Within r²SCAN, Ca2Mn4N2AsP (Amm2) (remark: not the ground state; doubtful) is found to have a volume of the unit cell (20 atoms) of 284.9 Å³. CeOS (P4/nmm) was studied in r²SCAN, where its conventional cell volume equals 100.3 Å³, its number of formula units Z equals 2 and its volume per atom equals 16.71 Å³. Pd6InPb (P4/mmm) was studied in PBE, where its cell volume V (Z = 1) equals 136.9 Å³. MnRh2O4 (No. 227) was studied in r²SCAN+U, where its volume of the unit cell equals 643.4 Å³ and its number of atoms in the cell equals 56.